Simulation summary

trigonal AgInZrBr$_{6}$ (P$\bar{3}$1c); r2SCAN+rVV10; NN Zr–Br separation: 2.64 Å; NN Ag–Br separation: 2.85 Å; NN In–Br separation: 3.19 Å
trigonal PbPtWO$_{6}$ (P312); LDA; harmonic mean of the directional hole effective masses: 0.675 m_0; G$_{VRH}$: 41.30 GPa; E$_{VRH}$: 110.1 GPa; C$_{11}$: 217.8 GPa; C$_{12}$: 127.9 GPa
rhombohedral ordered ScMg$_{0.5}$Zn$_{0.5}$Rh$_{2}$ (R$\bar{3}$m); r²SCAN; second-order elastic constant C$_{11}$: 245 GPa; second-order elastic constant C$_{12}$: 110 GPa; second-order elastic constant C$_{13}$: 104 GPa; second-order elastic constant C$_{33}$: 248 GPa; second-order elastic constant C$_{44}$: 63.9 GPa; second-order elastic constant C$_{14}$: -6.0 GPa
trigonal Ga$_{4}$Al$_{2}$As$_{5}$Sb (P3m1); PET-OMat-S (machine-learned potential); lowest optical-branch frequency at the BZ center (negative for an imaginary mode): 33.51 1/cm